Computed values

LaPt2Au4 [I4/mmm, No. 139] was studied in r2SCAN meta-GGA, where its interband contribution to ε_2 at 3 eV equals 12 and its interband contribution to ε_2 at 5 eV equals 7.1.
Within r2SCAN meta-GGA, Sc4HfRu5 [P4/mmm] is found to have an interband contribution to ε_2 at 0.5 eV of 34, an interband contribution to ε_2 at 0.75 eV of 12, an interband contribution to ε_2 at 1 eV of 4.4, an interband contribution to ε_2 at 1.25 eV of 2.7, an interband contribution to ε_2 at 1.5 eV of 6.8 and an interband contribution to ε_2 at 2 eV of 11.